Simulation summary

## BrClFH3Pb (Pnma, orthorhombic), on the lattice of SnH3BrClF
vdW-DF-cx results
hole effective mass m_h* harmonically averaged over directions: 2.869 m0